DFT results

Within HSE06+D3, ZnAs<sub>2</sub> (P2<sub>1</sub>/c) is found to have a unit cell volume of 541.0 Å³ and a number of formula units Z of 8.

Hf<sub>2</sub>SiAsTe<sub>2</sub> (P-4m2) was studied in r2SCAN+rVV10, where its unit cell volume (Z = 1) equals 137.6 Å³ and its volume per atom equals 22.93 Å³.

Within r2SCAN, RuTi<sub>4</sub>Ge (P1) is found to have a unit cell volume (72 atoms) of 1152 Å³ and a volume per atom of 16.00 Å³.

Au<sub>2</sub>Cu<sub>3</sub>Ni (Cmmm) was studied in r2SCAN, where its unit cell volume equals 320.4 Å³, its number of atoms in the cell equals 24 and its volume per atom equals 13.35 Å³.

DyPtPb (F-43m) was studied in MS-B86bl (remark: not the ground state), where its unit cell volume (12 atoms) equals 302.3 Å³.

Within PBEsol, NiCuPt<sub>4</sub>W<sub>2</sub> (P4/nmm) is found to have a unit cell volume of 224.4 Å³ and a number of formula units Z of 2.

Ta<sub>2</sub>Rb<sub>3</sub>AsS<sub>11</sub> (Cc) was studied in RPBE (remark: it relaxed far from the starting structure), where its unit cell volume (68 atoms) equals 2260 Å³.

Within GFN1-xTB (tight binding), InAl4P4As (I-4) is found to have a unit cell volume of 446.3 Å³ and a number of formula units Z of 2.

Within HISS, Sn<sub>2</sub>YLa (P4/mmm) is found to have a unit cell volume of 114.7 Å³, a number of formula units Z of 1 and a volume per atom of 28.68 Å³.

Within AM05, tetragonal Nd4InSbS9 (P43212, #96) is found to have a unit cell volume (120 atoms) of 2818 Å³.

SnNbSe<sub>2</sub>Te<sub>2</sub> (P2/m) was studied in PBE+D3(BJ), where its unit cell volume (Z = 1) equals 158.6 Å³.

Li<sub>3</sub>KSiO<sub>4</sub> (P1) was studied in r2SCAN, where its unit cell volume (Z = 5) equals 488.7 Å³ and its volume per atom equals 10.86 Å³.

Within PBEsol, In<sub>5</sub>ZnPd<sub>6</sub> (C2/m) (remark: doubtful: it relaxed to a cell whose proportions differ from the given one's by over 8%) is found to have a unit cell volume (24 atoms) of 397.8 Å³.

Within r2SCAN, Ni<sub>6</sub>GeS<sub>2</sub> (I4mm) is found to have a unit cell volume (Z = 2) of 220.7 Å³ and a volume per atom of 12.26 Å³.

Ga<sub>2</sub>AuCuTa<sub>8</sub> (P422) was studied in PET-MAD-S 1.6 (machine-learned potential), where its unit cell volume equals 202.5 Å³ and its number of atoms in the cell equals 12.

Within r2SCAN, MoO<sub>3</sub> (R-3) is found to have a unit cell volume (hexagonal axes, Z = 24) of 1299 Å³.